Computed values

scheelite-type Mo2SmLiO8 [I-4] by HSE06 -> unit cell volume 305.3 Å³, number of formula units Z 2, volume per atom 12.72 Å³
AuPtMg2Ba [I4mm] by optB88-vdW -> unit cell volume (Z = 2) 243.7 Å³